DFT results

TiV2Ge2 (space group P4/mbm) by r²SCAN → ρ 6.740 g/cm³, nearest-neighbor distance averaged over all atoms 2.510 Å, lattice constant a 6.619 Å, cell parameter along the c axis 3.318 Å, ⟨d_NN⟩ (V site, 6-fold coordination) 2.567 Å
a-Nb2O5-TiO2 (molar ratio 36.1:63.9) by r2SCAN+rVV10 (remark: a learned potential made the glass) → mass density 4.23 g/cm³
HfAu2 (space group I4/mmm) by r²SCAN (remark: elastically unstable) → ρ 17.3 g/cm³
a-Te44S37Ge19 by r2SCAN+rVV10 (remark: a learned potential made the glass; the alloy has partly unmixed) → mass density 4.26 g/cm³
a-Ge50Se30Te20 by r2SCAN+rVV10 (remark: a learned potential made the glass) → mass density 5.04 g/cm³
β-gallium oxyhydroxide by r²SCAN → ρ 5.41 g/cm³, energy relative to the most stable decomposition products 14 meV/atom, crystal binding energy relative to isolated atoms 4.42 eV atom⁻¹ [experiment: GaO(OH) (phase not stated): density = 5.23 g/cm³ (orthorhombic)]
a-Se69Ge25Si6 by a learned potential → mass density 3.729 g/cm³, total atom concentration 30.213 atoms/nm³, mean number of nearest neighbours per atom 2.623
Sc6Zr2N (space group C2/c) by r²SCAN → ρ 3.97 g/cm³, energy relative to the most stable decomposition products 57 meV/atom, crystal binding energy relative to isolated atoms 4.92 eV atom⁻¹, DOS at the Fermi level 0.73 per eV per atom
tungsten ditelluride (WTe2) (space group Cmce) by r2SCAN+rVV10 → ρ 9.360 g/cm³, nearest-neighbor distance averaged over all atoms 2.735 Å, lattice constant a 3.532 Å, lattice constant b 6.086 Å, cell parameter along the c axis 14.49 Å, ⟨d_NN⟩ (W site, 6-fold coordination) 2.736 Å [experiment: WTe2 (orthorhombic, Pmn21): density = 9.43 g/cm³ (298 K)]
TiTaN2 (space group P63/mmc) by r²SCAN → ρ 10.60 g/cm³, energy relative to the most stable decomposition products 70 meV/atom, crystal binding energy relative to isolated atoms 7.11 eV atom⁻¹, DOS at the Fermi level 0.46 per eV per atom
Os7Ga12Al12 (space group Pm-3) by r²SCAN → ρ 8.71 g/cm³, energy relative to the most stable decomposition products 93 meV/atom, crystal binding energy relative to isolated atoms 4.63 eV atom⁻¹
Ba2ZrO3 (space group Immm) by r2SCAN+rVV10 → ρ 6.06 g/cm³, energy relative to the most stable decomposition products 115 meV/atom, crystal binding energy relative to isolated atoms 6.10 eV atom⁻¹, DOS at the Fermi level 0.13 per eV per atom
amorphous Zr70La30 oxide by r2SCAN+rVV10 (remark: a learned potential made the glass) → mass density 5.74 g/cm³
AgInTeS (space group I212121) by r2SCAN+rVV10 → ρ 5.59 g/cm³
Ba2Pd3PtIn4 (space group P-4m2) by r²SCAN → ρ 8.38 g/cm³
barium zincate (BaZnO2) (space group P3121) by r²SCAN → ρ 5.80 g/cm³, energy relative to the most stable decomposition products -11 meV/atom, crystal binding energy relative to isolated atoms 4.56 eV atom⁻¹